Q: What does DFT (r2SCAN) give for the (01-1) surface of silver titanium fluoride AgTiF$_6$ (P-1) (top layer F, then 2 F, from the bulk band edges)?
A: The surface ionization energy is 8.99 eV.

Task: estimate the DFT (r2SCAN) result for the (110) surface of BeSiAsP (I2$_1$2$_1$2$_1$) (top layer BeSiP$_2$, then BeSiAs$_2$, from the bulk band edges).
Answer: surface ionization energy 5.52 eV

As measured, the (100) surface of GaP (F-43m) has a surface ionisation energy of 5.65 eV ((100) face, cleaned and annealed surface, UV photoemission).
Task: estimate the hybrid DFT (HSE06) result for the (100) surface of GaP (gallium phosphide) (top layer half a plane of Ga, then P, from the bulk band edges).
Answer: surface ionization energy 5.26 eV

Q: What does r2SCAN+rVV10 give for the (010) surface of C$_8$H$_{12}$MnN$_{10}$O$_2$ (Cc) (top layer H, then H, 2 H, C$_2$N (out of C$_2$ON$_3$), N, H, C, CN, H, ON$_2$ (out of C$_2$ON$_3$) and H, from the bulk band edges)?
A: The surface ionization energy is 4.44 eV.

Task: estimate the hybrid DFT (HSE06) result for the (101) surface of CaAgSb (Pnma) (ending in Sb over Ca, from the bulk band edges).
Answer: surface ionization energy 3.14 eV

Q: What does hybrid DFT (HSE06) give for the (110) surface of LiZnPO4·H2O (Pna21) (ending in half a plane of Li2H4 over O, from the bulk band edges)?
A: The surface ionization energy is 7.99 eV.

Task: estimate the hybrid DFT (HSE06) result for the (0001) surface of SrBi2O6 (P-31m) (ending in half a plane of Sr over 3 O, from the bulk band edges).
Answer: surface ionization energy 6.58 eV

Task: estimate the hybrid DFT (HSE06) result for the (001) surface of Li$_2$Cu$_2$TeO$_6$ (C2/m) (top layer half a plane of Li, then 2 O, pattern: 2 of 2 that end so, from the bulk band edges).
Answer: surface ionization energy 5.59 eV